Calculated properties

When Ni2Fe2Co2Pd (Pm, No. 6) is calculated with HSE06 (remark: doubtful: it includes the strain energy of another functional's geometry), the energy of formation is -0.08 eV per atom.
When Y vacancy in YTa3N6 (P21/m) is calculated with r2SCAN with HSE06 band edges (remark: further charges may be stable), the zero phonon line (hole capture at charge +2) is 1.10 eV and the classical barrier to nonradiative capture (hole capture at charge +2) is 0.00 eV.
When Ba on Cs's site in CsCdBr3 (P63/mmc) is calculated with r2SCAN+rVV10 with HSE06 band edges, the zero phonon line (hole capture at charge 0) is 3.21 eV, the relaxation energy (hole capture at charge 0) is 1.43 eV, the mean phonon energy (hole capture at charge 0) is 12 meV, the lower bound on the Huang Rhys factor (hole capture at charge 0) is 117.0, the classical barrier to nonradiative capture (hole capture at charge 0) is 0.55 eV and the emission peak if radiative (hole capture at charge 0) is 1.78 eV.
When a single Co ↔ Fe site swap in Fe2CoGe (F-43m, No. 216) (charge: 0) is calculated with r2SCAN, the energy to exchange two nearby atoms is -0.26 eV.
When CoAsS (Pca21) (at 600 K) is calculated with r2SCAN, the lattice thermal conductivity (a) is 14 W/(m K), the lattice thermal conductivity (b) is 12 W/(m K) and the lattice thermal conductivity (c) is 15 W/(m K).
We ran r2SCAN on Ti4CN (P21/c, No. 14) and found that its plasma frequency is 3.43 eV, its rms Fermi velocity is 3.27 ×10⁵ m/s, its resistivity times mean free path is 14.4 ×10⁻¹⁶ Ω m², its lowest plasma frequency is 3.26 eV, its highest plasma frequency is 3.52 eV and its resistivity times mean free path along best axis is 12.5 ×10⁻¹⁶ Ω m².
When Hf15In4Al (P4/mmm, No. 123) is calculated with r2SCAN, the electrons per atom (filled shells, Al 3p) is 2.4 and the band centre from the Fermi level (filled shells, Al 3p) is -2.63 eV.
When TiSi3VC5 (P3m1) is calculated with MACE-MPA-0 (machine-learned potential), the volume is 11.2 Å³ per atom.
We ran r2SCAN+U on FeTi4(PO4)6 (P-1, No. 2) and found that its nearest neighbours (P–O) is 1.51 Å, its nearest neighbours (Ti–O) is 1.86 Å and its nearest neighbours (Fe–O) is 2.16 Å.
We ran r2SCAN on ScNiRuGa (F-43m, No. 216) and found that its states at the Fermi level is 0.22 per eV per atom.
When SrMg4Ge2 (P42/mnm) is calculated with r2SCAN, the volume is 23.0 Å³ per atom.
When Ge3C (Imm2, No. 44) is calculated with LDA (remark: without LO-TO splitting), the top optical phonon is 665 cm⁻¹.
We ran r2SCAN on PbBi6O4(PO4)4 (P-1) and found that its electron density of states mass is 1.9 m_e, its effective density of conduction states at 300 K is 6.5e+19 per cm³, its distance to the next conduction band is 0.33 eV, its hole mass is 4.7 m_e, its hole density of states mass is 4.5 m_e and its effective density of valence states at 300 K is 2.4e+20 per cm³.
When NbTcN (P4/nmm) is calculated with PBEsol with the coupling to phonons, the Sommerfeld coefficient γ is 5.71 mJ/(mol K²).
We ran r2SCAN on B_C-B_C in 4H-SiC (P63mc, No. 186) (remark: B_C–B_C(+4) may not be converged; at or just beyond a band edge in HSE06) and found that its transition level above valence band (+4/+1) is -0.60 eV.
When Li4Be3(PO4)3I (P-43n) is calculated with r2SCAN, the quadrupole coupling size (O) is 5.84 MHz, the highest NQR line (O) is 1.72 MHz and the field gradient Vzz (I) is 0.00 ×10²¹ V/m².
We ran r2SCAN+rVV10 on P-4m2 InGaP2(100) [zincblende (110)] on P-4m2 InGaAs2(100) [zincblende (110)] and found that its work of separation is 1.70 J/m², its shortest distance across is 2.38 Å and its interface dipole is 0.115 eV.
We ran r2SCAN on BaMoO3(SeO3) (P21/c) and found that its strongest infrared line is 668 cm-1, its strongest infrared line's intensity is 1159 km/mol, its total infrared intensity is 6438 km/mol and its highest polar longitudinal frequency is 919 cm-1.
When V3Sn (110) on hexagonal CdSe (11-20) is calculated with r2SCAN+rVV10, the shortest distance across is 2.43 Å and the interface dipole is -0.536 eV.
We ran r2SCAN shifted to the HSE06 gap on Be2V2O7 (C2/c, No. 15) and found that its refractive index at 589 nm (at 3° from c) is 2.07, its refractive index at 589 nm (along b) is 2.08 and its refractive index at 589 nm (nearly perpendicular to the bc plane) is 2.13.
We ran PBE0 on Zn_Al-Ti_Al in AlN and found that its transition level above valence band (+1/0) is 0.76 eV and its transition level above valence band (0/-1) is 4.48 eV.
We ran HSE06 on Sc3HfCu2 (110) (P4/mmm, No. 123) (4.5 Å film) and found that its computed band gap is 0.00 eV.
When YFe2Al (Pmma, No. 51) is calculated with r2SCAN, the elastic constant (C44) is 68.3 GPa, the elastic constant (C55) is 25.6 GPa and the elastic constant (C66) is 85.4 GPa.
When Sr2CoSbO6 (C2/m, No. 12) is calculated with r2SCAN+U, the density is 6.06 g/cm³.